According to LDA, Nb$_{7}$V (space group No. 139) has a near-Fermi-level density of states (DOS, window half-width ≈ 0.2 eV) of 1.546 states/eV per atom.

According to r²SCAN, HfTa$_{4}$N$_{4}$ (space group No. 87) has a near-Fermi-level density of states (DOS, window half-width ≈ 0.2 eV) of 0.400 states/eV per atom.

According to GGA-PBEsol, Mg$_{2}$La$_{3}$In(101) surface (space group No. 123) (14.8 Å thick layer) has a near-Fermi-level density of states (DOS, window half-width ≈ 0.2 eV) of 1.146 states/eV per atom.

According to AM05, RuCo4Ni5 (space group P3m1) has a near-Fermi-level density of states (DOS, window half-width ≈ 0.2 eV) of 1.317 states/eV per atom, a spin polarization near the Fermi level of -59.39 % and a max. atomic spin moment m$_{s}$ of 1.685 μ_B.